Simulation summary

Crystal	Theory	Result
cubic calcium oxide (100)/tetragonal magnesium fluoride (100) stack	r2SCAN+rVV10 with HSE06 band edges	valence-band offset (CaO minus MgF2) 5.06 eV; conduction-band offset (CaO minus MgF2) 0.74 eV
Fm-3m LiCl(100) on Pca21 ZrO2(100)	r2SCAN+rVV10 with HSE06 band edges	valence-band offset (LiCl minus ZrO2) -0.0208 eV; conduction-band offset (LiCl minus ZrO2) 2.37 eV